HoPtSb (space group F$\bar{4}$3m, no. 216) / r2SCAN / Ho-projected mean phonon frequency 123 1/cm / Pt-projected mean phonon frequency 94 1/cm / Sb-projected mean phonon frequency 135 1/cm
monoclinic Ni$_{4}$B$_{3}$ / r2SCAN / Ni-projected mean phonon frequency 219 1/cm / B-projected mean phonon frequency 526 1/cm
K$_{4}$(CO$_{3}$)$_{2}$·3H$_{2}$O (space group C2/c, no. 15) / r2SCAN+rVV10 / K-projected mean phonon frequency 134 1/cm / H-projected mean phonon frequency 1693 1/cm / C-projected mean phonon frequency 995 1/cm / O-projected mean phonon frequency 431 1/cm
ZnMnCr$_{4}$S$_{8}$ (space group F$\bar{4}$3m, no. 216) / r2SCAN / Zn-projected mean phonon frequency 146 1/cm / Mn-projected mean phonon frequency 180 1/cm / Cr-projected mean phonon frequency 238 1/cm / S-projected mean phonon frequency 274 1/cm
Cu$_{4}$O(PO$_{4}$)$_{2}$ (space group Pnma, no. 62) / r2SCAN / Cu-projected mean phonon frequency 194 1/cm / P-projected mean phonon frequency 630 1/cm / O-projected mean phonon frequency 505 1/cm
ZnAlAsS (space group R3m, no. 160) / r2SCAN / Zn-projected mean phonon frequency 138 1/cm / Al-projected mean phonon frequency 322 1/cm / As-projected mean phonon frequency 185 1/cm / S-projected mean phonon frequency 257 1/cm
Ba$_{3}$Y$_{2}$Cu$_{2}$PtO$_{10}$ (space group C2/m, no. 12) / r2SCAN / Ba-projected mean phonon frequency 104 1/cm / Y-projected mean phonon frequency 193 1/cm / Cu-projected mean phonon frequency 211 1/cm / Pt-projected mean phonon frequency 198 1/cm / O-projected mean phonon frequency 388 1/cm
yttrium niobate (space group I4$_{1}$/amd, no. 141) / r2SCAN / Y-projected mean phonon frequency 174 1/cm / Nb-projected mean phonon frequency 284 1/cm / O-projected mean phonon frequency 411 1/cm
TlHg$_{5}$Cl$_{11}$ (space group C2/m, no. 12) / r2SCAN+rVV10 / Tl-projected mean phonon frequency 30 1/cm / Hg-projected mean phonon frequency 68 1/cm / Cl-projected mean phonon frequency 161 1/cm
Na$_{3}$Sn$_{2}$ClF$_{6}$ (space group R$\bar{3}$c, no. 167) / r2SCAN / Na-projected mean phonon frequency 194 1/cm / Sn-projected mean phonon frequency 121 1/cm / Cl-projected mean phonon frequency 102 1/cm / F-projected mean phonon frequency 259 1/cm
LiUO$_{2}$(PO$_{4}$)·4H$_{2}$O (space group P4/n, no. 85) / r2SCAN+rVV10 / Li-projected mean phonon frequency 423 1/cm / U-projected mean phonon frequency 143 1/cm / H-projected mean phonon frequency 1693 1/cm / P-projected mean phonon frequency 636 1/cm / O-projected mean phonon frequency 431 1/cm
La3FeGaS7 (space group P63) / r2SCAN / La-projected mean phonon frequency 103 1/cm / Fe-projected mean phonon frequency 131 1/cm / Ga-projected mean phonon frequency 186 1/cm / S-projected mean phonon frequency 227 1/cm
Hf$_{2}$Ru$_{3}$Sb$_{2}$ (space group R3m, no. 160) / r2SCAN / Hf-projected mean phonon frequency 133 1/cm / Ru-projected mean phonon frequency 183 1/cm / Sb-projected mean phonon frequency 157 1/cm
La$_{4}$O$_{4}$Se$_{3}$ (space group Amm2, no. 38) / r2SCAN / La-projected mean phonon frequency 134 1/cm / O-projected mean phonon frequency 354 1/cm / Se-projected mean phonon frequency 124 1/cm
Sr$_{4}$PtO$_{6}$ (space group R$\bar{3}$c, no. 167) / r2SCAN / Sr-projected mean phonon frequency 147 1/cm / Pt-projected mean phonon frequency 188 1/cm / O-projected mean phonon frequency 383 1/cm
KYO$_{2}$ (space group R$\bar{3}$m, no. 166) / r2SCAN / K-projected mean phonon frequency 145 1/cm / Y-projected mean phonon frequency 193 1/cm / O-projected mean phonon frequency 360 1/cm